LDA predicts that Zr6AlC (space group R-3) has a cell volume (hexagonal axes, 24 atoms) of 461.9 Å³.
HSE06 gives orthorhombic Ba-Au-Ga compound BaAuGa2 (space group Cmcm) a unit cell volume (Z = 4) of 401.3 Å³ and a volume per atom of 25.08 Å³.
r²SCAN predicts that tetragonal ZnBeGe2N4 (space group I-4) has a unit cell volume (16 atoms) of 163.8 Å³.
PBE predicts that PdNi3Ge2Si2 (space group Pm) has a unit cell volume (8 atoms) of 109.9 Å³.